First-principles data

compound & space group & theory & unit-cell volume [Å³] & number of formula units Z \\
\hline
SnGe & F$\bar{4}$3m & r2SCAN & 229.6 & 4 \\